With GGA-PBEsol, we obtain for (CH8N5)(C4N5) (P21) a theoretical density of 1.36 g/cm³ and a decomposition energy ΔE_d (compound minus competing phases) of 282 meV per atom.
With r2SCAN+U, we obtain for MnIn2GeO6 (R3) a spontaneous polarization P_s of 88.7 μC/cm2, a switching energy barrier ΔE (upper limit) of 98.6 meV per atom, an upper limit on the depth of the polar energy well of 57.4 meV per atom, an upper bound on the theoretical polarization switching field of 51.2 MV/cm and a nonpolar reference energy per atom above the polar state of 57.4 meV per atom.
Calculations on trigonal F6Li2Pu (P-31m) with r2SCAN+U yield a magnetization of 0.44 T.
Calculations on electrons in Au4SnP10 (R3m) with HSE06 + spin-orbit coupling yield a thermoelectric power at 600 K and a carrier density of 1e+18 cm⁻³ of -4 uV/K, a thermoelectric power at 600 K and a carrier density of 1e+19 cm⁻³ of -10 uV/K and a thermoelectric power at 600 K and a carrier density of 1e+20 cm⁻³ of -50 uV/K.